Simulation summary

[r2SCAN] NdRh2Ge2(101) (I4/mmm), outermost layer half a layer of Nd, subsurface Rh: work function φ = 3.34 eV
[r2SCAN] Sr4Fe3RuO12(100) (P4/mmm), outermost layer half a layer of O, subsurface Sr2FeRuO2: work function φ = 5.14 eV